Calculated properties

crystal  space group  functional  unit cell volume (10 atoms) [Å³]  volume per atom [Å³]
Sb2S2Te  I4/mmm  r²SCAN-L  257.5  25.75